Compound & Theory & Remark & Computed extent of unoccupied surface states into the band gap [eV] & Computed in-gap extent of occupied surface states above the bulk VBM [eV] & Computed total extent of surface states into the band gap [eV] \\
\hline
α-GeTe & a search for surface states (r2SCAN+rVV10) & a learned potential puts a cut that couldn't be used 0.07 J/m² lower; a narrow gap among heavy atoms, without spin-orbit coupling & 0.09 & 0.00 & 0.09 \\